{"formula": "Ca8N", "sg": "Fm-3m", "xc": "DFT-r2SCAN", "absorption cross section per particle volume (C_abs/V) for a small sphere immersed in water, 400 to 700 nm [μm²/μm³]": 62, "absorption cross section per particle volume (C_abs/V) for a small sphere immersed in water, 700 to 1350 nm [μm²/μm³]": 11}
{"formula": "IrGe2", "sg": "Pnnm", "xc": "DFT-r2SCAN", "absorption cross section per particle volume (C_abs/V) for a small sphere immersed in water, 400 to 700 nm [μm²/μm³]": 10, "absorption cross section per particle volume (C_abs/V) for a small sphere immersed in water, 700 to 1350 nm [μm²/μm³]": 7.9}
{"formula": "Pt2RhY3", "sg": "Cmmm", "xc": "DFT-r2SCAN", "absorption cross section per particle volume (C_abs/V) for a small sphere immersed in water, 400 to 700 nm [μm²/μm³]": 28, "absorption cross section per particle volume (C_abs/V) for a small sphere immersed in water, 700 to 1350 nm [μm²/μm³]": 7.0}
{"formula": "ZnAu2Cu9", "sg": "P4/mmm", "xc": "DFT-r2SCAN", "absorption cross section per particle volume (C_abs/V) for a small sphere immersed in water, 400 to 700 nm [μm²/μm³]": 29, "absorption cross section per particle volume (C_abs/V) for a small sphere immersed in water, 700 to 1350 nm [μm²/μm³]": 0.94}
{"formula": "CuIr3Y4", "sg": "P4/mmm", "xc": "DFT-r2SCAN", "absorption cross section per particle volume (C_abs/V) for a small sphere immersed in water, 400 to 700 nm [μm²/μm³]": 23, "absorption cross section per particle volume (C_abs/V) for a small sphere immersed in water, 700 to 1350 nm [μm²/μm³]": 5.9}
{"formula": "SnLa4SbTe2", "sg": "P2/m", "xc": "r2SCAN+rVV10", "absorption cross section per particle volume (C_abs/V) for a small sphere immersed in water, 400 to 700 nm [μm²/μm³]": 14, "absorption cross section per particle volume (C_abs/V) for a small sphere immersed in water, 700 to 1350 nm [μm²/μm³]": 6.0}
{"formula": "CuMg2Ba", "sg": "Cmcm", "xc": "DFT-r2SCAN", "absorption cross section per particle volume (C_abs/V) for a small sphere immersed in water, 400 to 700 nm [μm²/μm³]": 21, "absorption cross section per particle volume (C_abs/V) for a small sphere immersed in water, 700 to 1350 nm [μm²/μm³]": 6.6}
{"formula": "PtCu2Au5", "sg": "Pbam", "xc": "DFT-r2SCAN", "absorption cross section per particle volume (C_abs/V) for a small sphere immersed in water, 400 to 700 nm [μm²/μm³]": 22, "absorption cross section per particle volume (C_abs/V) for a small sphere immersed in water, 700 to 1350 nm [μm²/μm³]": 4.0}
{"formula": "TiMoB2", "sg": "Pmc21", "xc": "DFT-r2SCAN", "absorption cross section per particle volume (C_abs/V) for a small sphere immersed in water, 400 to 700 nm [μm²/μm³]": 12, "absorption cross section per particle volume (C_abs/V) for a small sphere immersed in water, 700 to 1350 nm [μm²/μm³]": 4.0}
{"formula": "GaCuLaGe2", "sg": "I-4m2", "xc": "DFT-r2SCAN", "absorption cross section per particle volume (C_abs/V) for a small sphere immersed in water, 400 to 700 nm [μm²/μm³]": 12, "absorption cross section per particle volume (C_abs/V) for a small sphere immersed in water, 700 to 1350 nm [μm²/μm³]": 4.8}
{"formula": "Ga3NiSc3", "sg": "C2/m", "xc": "DFT-r2SCAN", "absorption cross section per particle volume (C_abs/V) for a small sphere immersed in water, 400 to 700 nm [μm²/μm³]": 20, "absorption cross section per particle volume (C_abs/V) for a small sphere immersed in water, 700 to 1350 nm [μm²/μm³]": 5.9}
{"formula": "La4GeAs2S", "sg": "P2/m", "xc": "r2SCAN+rVV10", "absorption cross section per particle volume (C_abs/V) for a small sphere immersed in water, 400 to 700 nm [μm²/μm³]": 13, "absorption cross section per particle volume (C_abs/V) for a small sphere immersed in water, 700 to 1350 nm [μm²/μm³]": 7.8}
{"formula": "GaZr6P2", "sg": "P-62m", "xc": "DFT-r2SCAN", "absorption cross section per particle volume (C_abs/V) for a small sphere immersed in water, 400 to 700 nm [μm²/μm³]": 15, "absorption cross section per particle volume (C_abs/V) for a small sphere immersed in water, 700 to 1350 nm [μm²/μm³]": 3.2}
{"formula": "Pd3Au2Zn2", "sg": "C2/m", "xc": "DFT-r2SCAN", "absorption cross section per particle volume (C_abs/V) for a small sphere immersed in water, 400 to 700 nm [μm²/μm³]": 21, "absorption cross section per particle volume (C_abs/V) for a small sphere immersed in water, 700 to 1350 nm [μm²/μm³]": 5.7}
{"formula": "Y2Ge2Bi", "sg": "P4/mbm", "xc": "DFT-r2SCAN", "absorption cross section per particle volume (C_abs/V) for a small sphere immersed in water, 400 to 700 nm [μm²/μm³]": 15, "absorption cross section per particle volume (C_abs/V) for a small sphere immersed in water, 700 to 1350 nm [μm²/μm³]": 6.3}
{"formula": "IrNi2Mg", "sg": "Cmmm", "xc": "DFT-r2SCAN", "absorption cross section per particle volume (C_abs/V) for a small sphere immersed in water, 400 to 700 nm [μm²/μm³]": 18, "absorption cross section per particle volume (C_abs/V) for a small sphere immersed in water, 700 to 1350 nm [μm²/μm³]": 4.1}